TlBe2WF8 (R-3) | r2SCAN+U | atomic volume 14.1 Å^3/atom
YScSn2 (Amm2) | r2SCAN+SOC | atomic volume 25.7 Å^3/atom
ScAgGa (P63/mmc) | r2SCAN+rVV10 | atomic volume 18.1 Å^3/atom
Ca2RuIn (Immm) | DFT (r2SCAN) | atomic volume 29.0 Å^3/atom